compound	symmetry	theory	result
Ir2 Ni2 Rh3	P-1	r²SCAN	unit cell volume (7 atoms) 91.18 Å³
Ge1 O8 Zr3	C222	MACE-MPA-0+D3(BJ) (machine-learned potential)	unit cell volume (Z = 2) 328.8 Å³
LaY	P-6m2	PBE	unit cell volume 70.41 Å³; number of formula units Z 1; volume per atom 35.20 Å³
Hf1 Nb5 O24 Sc6	P-1	r²SCAN	unit cell volume 846.0 Å³; number of atoms in the cell 72